Computed values

[a search for surface states (r2SCAN)] Be2C (Fm-3m): calculated E_g(surface, semilocal) = 1.53 eV